PBE run on Th3P4-type titanium(IV) nitride [I-43d] finished: total spin moment = 0.00 μB per formula unit
r2SCAN run on LiFeMoO4Cl [P21/m] finished: net magnetic moment = 0.00 μB/formula unit
r²SCAN+rVV10 run on La3BiN [Cmcm] finished: net magnetic moment per formula unit = 0.00 μB
PBEsol run on Mn2Pt2SnSb [R3m] (remark: another spin order may be lower) finished: total magnetic moment = 7.32 μB/formula unit